Q: What does r2SCAN+U shifted to the HSE06 gap give for Ba4GdCo3O12 in Cm?
A: The calculated offset of the absorption onset above the band gap is 0.21 eV, the energy at which direct absorption first reaches 10 per micrometre is 2.28 eV, the optical absorption coefficient for vertical transitions at a wavelength of 589 nm is 4.2 per μm and the η_max of an ideal 0.5 μm thick solar cell (direct transitions only) is 20.3 %.

Q: What does r2SCAN shifted to the HSE06 gap give for YbSi2O2N2 in P1?
A: The calculated offset of the absorption onset above the band gap is 0.05 eV, the energy at which direct absorption first reaches 10 per micrometre is 3.54 eV, the optical absorption coefficient for vertical transitions at a wavelength of 589 nm is 0.00 per μm and the η_max of an ideal 0.5 μm thick solar cell (direct transitions only) is 14.9 %.

Q: What does r2SCAN shifted to the HSE06 gap give for OsSi4As4 in P1?
A: The calculated offset of the absorption onset above the band gap is 0.40 eV, the energy at which direct absorption first reaches 10 per micrometre is 2.73 eV, the optical absorption coefficient for vertical transitions at a wavelength of 589 nm is 0.00 per μm and the η_max of an ideal 0.5 μm thick solar cell (direct transitions only) is 12.1 %.

Task: estimate the r2SCAN shifted to the HSE06 gap result for NaLi2Cu2O4 in C2/m.
Answer: calculated offset of the absorption onset above the band gap 0.22 eV, energy at which direct absorption first reaches 10 per micrometre 2.06 eV and η_max of an ideal 0.5 μm thick solar cell (direct transitions only) 19.8 %